First-principles data

[r2SCAN+DMFT at 600 K] MgTi2O4 [R3m], double counting: following, bands: r2scan, kelvin: 600: magnetic ions' share of the states at the poorer edge of the gap by DMFT, taken as 0 if there is no gap or a wide band sets it = 0.00 %, electronic heat capacity coefficient by DMFT = 21.7 mJ/(mol K²)
[PBEsol+DMFT at 600 K with a fixed double counting] Ti10FeSb5 [I422]: magnetic ions' share of the states at the poorer edge of the gap by DMFT, taken as 0 if there is no gap or a wide band sets it = 0.00 %, electronic heat capacity coefficient by DMFT = 47.8 mJ/(mol K²)
[PBEsol+DMFT at 600 K with a fixed double counting] CaCoSi2 [P21/m]: magnetic ions' share of the states at the poorer edge of the gap by DMFT, taken as 0 if there is no gap or a wide band sets it = 0.00 %, electronic heat capacity coefficient by DMFT = 3.6 mJ/(mol K²)
[PBEsol+DMFT at 600 K with a fixed double counting] Co21Ga2B6 [Fm-3m]: magnetic ions' share of the states at the poorer edge of the gap by DMFT, taken as 0 if there is no gap or a wide band sets it = 0.00 %, electronic heat capacity coefficient by DMFT = 216.3 mJ/(mol K²)
[r2SCAN+DMFT at 600 K with a fixed double counting] cubic Laves phase NbCo2: magnetic ions' share of the states at the poorer edge of the gap by DMFT, taken as 0 if there is no gap or a wide band sets it = 0.00 %, electronic heat capacity coefficient by DMFT = 12.9 mJ/(mol K²); vs observed: Sommerfeld coefficient = 18.9 mJ/(mol K²) (MgCu2 type)
[r2SCAN+DMFT at 600 K with a fixed double counting] TiCo2Be [R-3m]: magnetic ions' share of the states at the poorer edge of the gap by DMFT, taken as 0 if there is no gap or a wide band sets it = 0.00 %, electronic heat capacity coefficient by DMFT = 10.8 mJ/(mol K²)
[PBEsol+DMFT at 600 K with a fixed double counting] Sr4Ni3C5 [C2/m]: magnetic ions' share of the states at the poorer edge of the gap by DMFT, taken as 0 if there is no gap or a wide band sets it = 0.00 %, electronic heat capacity coefficient by DMFT = 7.8 mJ/(mol K²)
[PBEsol+DMFT at 600 K with a fixed double counting] ScVMo [Imma]: magnetic ions' share of the states at the poorer edge of the gap by DMFT, taken as 0 if there is no gap or a wide band sets it = 0.00 %, electronic heat capacity coefficient by DMFT = 21.18 mJ/(mol K²)
[r2SCAN+DMFT at 600 K with a fixed double counting] LaNi2GeH [Cmcm]: magnetic ions' share of the states at the poorer edge of the gap by DMFT, taken as 0 if there is no gap or a wide band sets it = 0.00 %, electronic heat capacity coefficient by DMFT = 5.45 mJ/(mol K²)
[PBEsol+DMFT at 600 K with a fixed double counting] L10 TiGa: magnetic ions' share of the states at the poorer edge of the gap by DMFT, taken as 0 if there is no gap or a wide band sets it = 0.00 %, electronic heat capacity coefficient by DMFT = 4.44 mJ/(mol K²)
[r2SCAN+DMFT at 600 K with a fixed double counting] NbV5In2 [P-4m2], double counting: fixed, bands: r2scan, kelvin: 600: magnetic ions' share of the states at the poorer edge of the gap by DMFT, taken as 0 if there is no gap or a wide band sets it = 0.00 %, electronic heat capacity coefficient by DMFT = 61.6 mJ/(mol K²)
[r2SCAN+DMFT at 600 K with a fixed double counting] Ni2Pd3 [P-3m1], double counting: fixed, bands: r2scan, kelvin: 600: magnetic ions' share of the states at the poorer edge of the gap by DMFT, taken as 0 if there is no gap or a wide band sets it = 0.00 %, electronic heat capacity coefficient by DMFT = 68.0 mJ/(mol K²)